Zr3TiVAg in I4/mmm was studied in PBEsol (remark: doubtful: the cell and its end members may not have kept one structure), where its energy relative to the composition-weighted average of Zr₃Ti₂Ag and Zr₃V₂Ag in their P4/mmm forms equals 15.96 meV atom⁻¹.